Simulation summary

Formula & Symmetry & System & Method & Result \\
\hline
AlH$_5$Na$_2$ & P4/mmm & +1.2% biaxial strain in the (110) plane & HSE06+BSE & median ħω of optical transitions 5.433 eV \\
N$_2$O$_6$SbSr$_4$Ta & Amm2 & - & TASK & median ħω of optical transitions 9.744 eV \\
KCO$_2$H & Cmcm & -2% biaxial strain in the (100) plane & r2SCAN & median ħω of optical transitions 13.16 eV; ΔE vs. the undeformed cell 1.560 meV per atom; mean in-plane stress (negative in compression) -0.670 GPa \\
Ag2SiSSe2 & Cmc21 & - & mBEEF & median ħω of optical transitions 5.411 eV \\
CeS$_2$ & Fm$\bar{3}$m & - & r2SCAN & median ħω of optical transitions 2.430 eV \\
GeHgS & P3m1 & - & LDA & median ħω of optical transitions 2.914 eV \\
zinc blende MgSe & - & +3% biaxial strain in the (001) plane & PBEsol & median ħω of optical transitions 5.819 eV; ΔE vs. the undeformed cell 5.135 meV per atom; mean in-plane stress (negative in compression) 1.032 GPa \\